First-principles data

At the r²SCAN level, ZrTi3In3 (P63/m) shows a total magnetic moment of 0.34 μB per formula unit.

According to r²SCAN, Pd2Ni (I4/mmm) has a magnetic moment per formula unit of 1.64 μB.

At the r²SCANh level, Mg15BePbSi15As24P8 (P1) shows a total magnetic moment of 0.00 μB/formula unit.

At the HSE level, silver lead pyrophosphate (P-1) shows a total spin moment of 0.00 μB/formula unit.

At the HSE level, Mg3Zn15Ge2F40 (P1) shows a total magnetization of 0.00 μB per formula unit.

According to r²SCANh, Tl4Sr8Nb11MoO39N (P1) has a total spin moment of 0.00 μB/formula unit.

At the r²SCAN level, BaYPd2 (Pmmn) shows a magnetic moment per formula unit of 0.00 μB.

According to r²SCAN, LaYFe4B4 (P4/mmm) has a total magnetization per formula unit of 0.00 Bohr magnetons.